Simulation summary

## Sc₂InS [R-3m, no. 166]
isotropic Eliashberg theory in r²SCAN results
superconducting transition temperature from isotropic Eliashberg theory: 0.0 K

## Zr3Al2 [P42/mnm]
isotropic Eliashberg theory in PBEsol results
superconducting transition temperature from isotropic Eliashberg theory: 6.7 K